triclinic AgMnPO$_5$ (P$\bar{1}$) was studied in r²SCAN, where its unit-cell volume equals 174.2 Å³ and its number of formula units Z equals 2.
rhombohedral Co-Pd compound Co$_4$Pd (R$\bar{3}$m) was studied in MEAM (force field), where its unit-cell volume (hexagonal axes) equals 179.2 Å³, its number of formula units Z equals 3 and its volume per atom equals 11.95 Å³.